{"compound": "Fe3Sn2", "space_group": "Pnma", "method": "r2SCAN", "E_form [eV per atom]": 0.09}